Computed values

At the DFT-r2SCAN level, tetragonal Ba2Au3Zn4Ga (P-4m2) shows a volume per atom of 22.5 Å³ per atom.
At the Boltzmann equation in r2SCAN level, CuAuS (Pbcm) (temperature: 100) shows a lattice thermal conductivity (κ_xx + κ_yy + κ_zz)/3 at 100 K (r2SCAN, BTE) of 2.31 W/m·K, a r2SCAN BTE phonon thermal conductivity κ_ph in the direction of poorest heat conduction at 100 K of 0.81 W/m·K, a κ_ph anisotropy ratio (max/min, 100 K, r2SCAN-BTE) of 5.32, a r2SCAN BTE mode-averaged phonon linewidth normalized by frequency at 100 K of 2.94 % and a relative coherence contribution to the lattice thermal conductivity at 100 K (BTE, r2SCAN) of 3.62 %.
At the DFT-r2SCAN level, orthorhombic RbFe2S3 (Cmcm) shows an electron effective mass along c of 14 mₑ, an a-axis electron effective mass of 21 mₑ and an electron m* (∥ b) of 30 mₑ.
At the r2SCAN+D3(BJ)-ATM level, rhombohedral YAsO3 (R3m) shows a lowest zone-center optical phonon frequency (negative if imaginary) of 143.9 cm-1, an orientationally averaged electronic relative permittivity ε_r,∞ of 3.248, a direction-averaged n(0) of 1.802 and an optical birefringence (extraordinary minus ordinary) of -0.081.
According to DFT-PBEsol, WTiPd4 (P4/mmm) has a lowest zone-center optical phonon frequency (negative if imaginary) of 72.67 cm-1, a phonon-limited basal-plane resistivity at 300 K of 13.82 μΩ·cm, a phonon-limited electrical resistivity ρ_c at 300 K of 39.72 μΩ·cm, an electron-phonon coupling constant λ of 0.422 and an electron mean free path (EMFP) at 300 K of 6.212 nm.
According to r2SCAN+rVV10, monoclinic Mg2Cd5Zn2S9 (C2) has a shear modulus of elasticity of 20 GPa and a Young's modulus E of 55 GPa.
According to DFT-r2SCAN, YCrAl11 (C2/m) has a n(Y 4d) per atom summed over filled states of 2.2, a band center ε_4d − E_F of occupied Y states of -2.56 eV, a n(Cr 3d) per atom summed over filled states of 5.5, a band center ε_3d − E_F of occupied Cr states of -1.92 eV, a n(Al 3p) per atom summed over filled states of 2.1 and a band center ε_3p − E_F of occupied Al states of -4.25 eV.
According to DFT-r2SCAN, cubic Zn4P6N12Te (I-43m) has a Zn-site V_zz of -0.47 ×10²¹ V/m², a (V_xx − V_yy)/V_zz at the Zn site of 0.00, an absolute value of eQV_zz/h at the zinc nucleus of 1.39 MHz, a highest nuclear quadrupole resonance frequency of zinc of 0.417 MHz, a P-site V_zz of -0.71 ×10²¹ V/m² and a (V_xx − V_yy)/V_zz at the P site of 0.00.
At the r2SCAN+rVV10 level, orthorhombic NaSrAs (Pnma) shows a theoretical electronic band gap of 1.59 eV.
According to DFT-r2SCAN, hexagonal Gd3RhAu2In3 (P-62m) has a N_5d(E_F) of Gd in states/(eV·Gd atom) of 0.68, a N_4f(E_F) of Gd in states/(eV·Gd atom) of 0.040, a N_4d(E_F) of Rh in states/(eV·Rh atom) of 0.49, a N_5d(E_F) of Au in states/(eV·Au atom) of 0.057, a N_5s(E_F) of In in states/(eV·In atom) of 0.026 and a N_5p(E_F) of In in states/(eV·In atom) of 0.52.
According to DFT-HSE06, monoclinic TlFeCl4 (P21/m) has a theoretical minimum direct band gap of 3.11 eV and a theoretical band-gap energy (incl. SOC) of 3.04 eV.
At the BEEF-vdW level, Fe substituting for Pt in Y3IrPtAgIn3 (P3) (1 in 6) shows a density of electronic states g(E) within roughly 0.4 eV on either side of the Fermi level of 0.625 states/eV per atom, a total spin moment m_s of the cell of 0.012 μ_B and a maximum local spin moment of 0.004 μ_B.
At the r2SCAN+rVV10 shifted to the HSE06 gap level, C8H10N8O4Zn2 (C2/c) shows a principal refractive index at 589 nm (axis inclined 3° to c) of 1.51, a refractive index for 589 nm light polarised parallel to the b-axis of 1.58 and a refractive index at 589 nm nearly normal to the bc plane of 1.66.
At the DFT-r2SCAN level, tetragonal MoPd6In (P4/mmm) shows a N_4d(E_F) of Mo in states/(eV·Mo atom) of 1.56, a N_4d(E_F) of Pd in states/(eV·Pd atom) of 0.23, a N_5s(E_F) of In in states/(eV·In atom) of 0.027 and a N_5p(E_F) of In in states/(eV·In atom) of 0.30.
At the DFT-r2SCAN level, tetragonal Y4Mg3Fe (P4/mmm) shows an ε_1 at 633 nm of -1.5 and an imaginary part of the relative permittivity at 633 nm of 14.
According to DFT-r2SCAN, tetragonal Cu2CdSiSe4 (I-42m) has a maximum longitudinal piezoelectric modulus e of 0.17 C/m2, a maximum d_33 over all directions of 2.4 pC/N, a maximum shear piezoelectric coefficient d of 5.2 pC/N, an abs(d_h) of 0.0 pC/N, a maximum longitudinal piezoelectric voltage coefficient of 23.8 mV m/N and a highest electromechanical coupling constant K² (thickness mode) of 0.3 %.
According to HSE03, Al4NP2Sb (P-4m2) has a bulk modulus B of 93 GPa.
According to r2SCAN+rVV10, tetragonal SrTe2 (I4/mcm) has a density-of-states mass of conduction electrons of 2.1 mₑ, a N_c at 300 K of 7.4e+19 per cm³, a splitting between the lowest and second-lowest conduction bands of 0.52 eV, an effective mass (holes) of 0.37 mₑ, a hole density-of-states effective mass of 0.47 mₑ and a VB effective density of states at 300 K of 8.1e+18 per cm³.
At the r2SCAN+rVV10 level, orthorhombic CsHgAmSe3 (Cmcm) shows a formation energy from the elements of -1.30 eV/atom.
According to DFT-HSE06, trigonal CsKNaSb (P-3m1) has a volume per atom of 42.1 Å³ per atom.
According to DFT-HSE06, triclinic NaAsP2O7 (P1) has a theoretical electronic band gap of 5.89 eV.
At the r2SCAN+rVV10 level, cubic In4SnSe4 (Pa-3) shows an elastic stiffness constant C11 of 44.5 GPa, an elastic stiffness constant C12 of 22.8 GPa and an elastic stiffness constant C44 of 20.4 GPa.
According to DFT-r2SCAN, tetragonal Sn3Si7 (I-4m2) (ε_biax = -1.5% in the (001) plane, all other strains zero) has a lowest zone-center optical phonon frequency (negative if imaginary) of 33.10 cm-1.
At the DFT-HSE06 level, amorphous silicon tantalum lanthanum oxynitride (Ta/(Si+Ta+La) = 0.35, La/(Si+Ta+La) = 0.29, N/(N+O) = 0.23) (remark: a learned potential made the glass) shows a theoretical band gap E_g including band-tail states of 3.833 eV.
According to DFT-HSE06, orthorhombic NaZnFe2(PO4)3 (P212121) has a theoretical minimum direct band gap of 3.98 eV.
At the DFT-r2SCAN level, hexagonal Fe3InSn2 (P6/mmm) shows a magnetic moment per atom of 0.00 μB/atom.
At the DFT-HSE06 level, hexagonal YSeF (P63/mmc) shows a theoretical minimum vertical band gap of 3.635 eV.
At the r2SCAN+U level, monoclinic SrCaMnTiO6 (P21) shows a largest magnetic moment from the spin density integrated over an atomic sphere of 2.53 μ_B and an energy difference E_non-AM − E_AM between the most stable non-altermagnetic and altermagnetic orders of -0.2 meV per magnetic atom.
According to DFT-PBEsol, hexagonal Nb4BAs3 (P63/mmc) has a volume per atom of 15.8 Å³ per atom.
At the r2SCAN+rVV10 level, orthorhombic La2AgGaSe5 (Cmc21) (at a temperature of 300 K) shows a 100 × F_cubic/F_harmonic at classical thermal displacements of 19, a Γ_4ph as a percentage of Γ_total for heat-carrying phonons of 19 and a wave-like tunneling share of κ_L in percent of 25.
At the r2SCAN+rVV10 level, a-Hf0.66Ta0.21Si0.13O2.1 (remark: a learned potential made the glass) shows an electronic dielectric constant ε_el of 4.01 and a static dielectric constant ε_0 of 16.2.
At the r2SCAN shifted to the HSE06 gap level, monoclinic RbTcF5 (C2/c) shows a refractive index along the c axis at 589 nm of 1.54, a refractive index for 589 nm light polarised parallel to the a-axis of 1.57 and a refractive index for 589 nm light polarised parallel to the b-axis of 1.57.